First-principles data

[r2SCAN+rVV10] P6/mmm NbAu2(11-20) on Fm-3m PbS(100) (remark: this method failed a lab check: work of separation): work of separation = 1.74 J/m²
[r2SCAN+rVV10] Pt (001) in contact with YTaO4 (−111) (M′-fergusonite structure) (remark: this method failed a lab check: a work of adhesion's change between two substrates): work of separation = 1.12 J/m², work of adhesion (at most twice the metal's surface energy) = 1.12 J/m², contact angle = 124 degrees
[r2SCAN+rVV10] film of hexagonal YCuO2 (11-22) on tetragonal AgAlSe2 (101): work of separation = 1.69 J/m², shortest distance across = 1.75 Å, interface dipole = -1.17 eV
[r2SCAN+rVV10] film of triclinic Te3SeO8 (001) on orthorhombic BaBr2 (101): work of separation = 0.28 J/m², shortest distance across = 2.75 Å, interface dipole = -0.59 eV
[r2SCAN+rVV10] film of monoclinic Ta2O5 (110) on hexagonal BeO (10-10): work of separation = 0.87 J/m², shortest distance across = 1.69 Å, interface dipole = -0.47 eV
[r2SCAN+rVV10] F-43m BeS(110) on Fd-3m ZnAl2S4(110): work of separation = 0.555 J/m², shortest distance across = 2.10 Å, interface dipole = 0.165 eV
[r2SCAN+rVV10] film of hexagonal Sc5Ge3 (0001) on rhombohedral Bi2Se3 (0001) (remark: this method failed a lab check: work of separation): work of separation = 2.39 J/m²
[r2SCAN+rVV10] film of B1 KI (100) on cubic BAs (110): work of separation = 0.27 J/m², shortest distance across = 3.39 Å, interface dipole = -0.41 eV
[r2SCAN+rVV10] Re (0001) in contact with PtSi (210) (MnP structure): work of separation = 3.55 J/m², work of adhesion (at most twice the metal's surface energy) = 3.55 J/m², contact angle = 84 degrees, spacing = 1.87 Å
[r2SCAN+rVV10] film of tetragonal CdGeAs2 (100) on cubic CaS (100): work of separation = 0.613 J/m², shortest distance across = 2.46 Å, interface dipole = 1.02 eV
[r2SCAN+rVV10] CuAu(101) on LiCl(110) (rock salt structure) (remark: this method failed a lab check: a work of adhesion's change between two substrates): work of separation = 0.52 J/m², work of adhesion (at most twice the metal's surface energy) = 0.52 J/m², contact angle = 129 degrees
[r2SCAN+rVV10] film of cubic InAs (110) on cubic GaSb (110): work of separation = 1.39 J/m², shortest distance across = 2.46 Å, interface dipole = 0.02 eV
[r2SCAN+rVV10] P42/mnm MoO2(100) on Fddd TiSi2(001): work of separation = 2.42 J/m², shortest distance across = 1.69 Å, contact potential = 2.53 eV
[r2SCAN+rVV10] film of CsCl-type TiRe (110) on tetragonal CdZnTe2 (100) [zincblende (110)] (remark: this method failed a lab check: work of separation): work of separation = 2.15 J/m²
[r2SCAN+rVV10] Cu (001) in contact with YVO4 (110) (zircon structure) (remark: this method failed a lab check: a work of adhesion's change between two substrates): work of separation = 0.84 J/m², work of adhesion (at most twice the metal's surface energy) = 0.84 J/m², contact angle = 126 degrees
[r2SCAN+rVV10] Cu (001) in contact with Ga-terminated Ti2GaC (0001) (211 MAX structure): work of separation = 3.23 J/m², work of adhesion (at most twice the metal's surface energy) = 3.23 J/m², contact angle = 53.2 degrees, spacing = 1.87 Å
[r2SCAN+rVV10] CuZn (110) in contact with HfSi2 (101) (C49 structure): work of separation = 2.39 J/m², work of adhesion (at most twice the metal's surface energy) = 2.39 J/m², contact angle = 61 degrees, spacing = 1.77 Å
[r2SCAN+rVV10] film of cubic HfW2 (100) on orthorhombic HfSi2 (010): work of separation = 5.31 J/m², shortest distance across = 2.56 Å, contact potential = -1.22 eV
[r2SCAN+rVV10] P-3m1 SrMg2As2(10-11) on F-43m GaN(110): work of separation = 1.04 J/m², shortest distance across = 2.04 Å, interface dipole = -1.38 eV
[r2SCAN+rVV10] P6/mmm AlB2(10-12) on Ccce AuSn4(010): work of separation = 1.45 J/m², shortest distance across = 2.24 Å, contact potential = 0.0157 eV
[r2SCAN+rVV10] film of cubic Laves phase YRh2 (110) on monoclinic ZrSe3 (001) (remark: this method failed a lab check: work of separation): work of separation = 2.05 J/m²
[r2SCAN+rVV10] film of cubic InP (110) on tetragonal HgCdTe2 (100) [zincblende (110)]: work of separation = 0.51 J/m², shortest distance across = 2.49 Å, interface dipole = 0.28 eV
[r2SCAN+rVV10] P63/mmc Mo2GaC(0001) on R-3m Th3N4(0001) (remark: this method failed a lab check: work of separation): work of separation = 2.97 J/m²
[r2SCAN+rVV10] film of orthorhombic Ni2Si (100) on rhombohedral Ba2PCl (10-14) (remark: this method failed a lab check: work of separation): work of separation = 1.54 J/m²